Computed values

[r²SCAN] AsMg4P2Rb in P4/mmm, #123, uniaxially strained by +2.4% along [100] (remark: without LO-TO splitting): highest-frequency Γ mode without LO–TO splitting = 360 cm⁻¹
[HSE06+D3] LiNiPO4 in Pnma (remark: D3 may have made this false; without LO-TO splitting): highest-frequency Γ mode without LO–TO splitting = 1171 cm⁻¹
[r²SCAN] Ba3AlF9 in Pnma (remark: without LO-TO splitting): highest-frequency Γ mode without LO–TO splitting = 660 cm⁻¹
[rVV10] HgSeSnTe in P3m1, #156 (remark: without LO-TO splitting): highest-frequency Γ mode without LO–TO splitting = 168 cm⁻¹